Computed values

Q: What does DFT (PBEsol) give for Ti2Sn [P6_3/mmc, no. 194]?
A: The volume of the conventional unit cell is 105.9 Å³ and the number of atoms in the cell is 6.

Task: estimate the hybrid DFT (HSE06) result for HfSiSe4 [I4_1/a, no. 88].
Answer: cell volume V 518.3 Å³ and number of formula units Z 4

Q: What does PET-OMat-S (machine-learned potential) give for Ag5CuSn2 [Pm, no. 6]?
A: The unit cell volume (8 atoms) is 149.5 Å³.

Task: estimate the PET-OMat-S (machine-learned potential) result for CoRu2Au [P4/mmm, no. 123].
Answer: volume of the unit cell (4 atoms) 56.03 Å³ and volume per atom 14.01 Å³

Task: estimate the DFT (r2SCAN) result for Cs2TlIrF6 [Fm-3m, no. 225].
Answer: cell volume V 800.4 Å³ and number of atoms in the cell 40

Task: estimate the r2SCAN+D3(BJ)-ATM+SOC result for Ti4IrAg [P4/mmm, no. 123].
Answer: unit cell volume 96.69 Å³ and number of atoms in the cell 6

Q: What does hybrid DFT (HSE06) give for MgCdSe2 [P-3m1, no. 164]?
A: The unit cell volume (12 atoms) is 263.0 Å³.

Task: estimate the DFT (r2SCAN) result for Sc4Se3STe2 [C2, no. 5].
Answer: unit cell volume 531.4 Å³, number of formula units Z 2 and volume per atom 26.57 Å³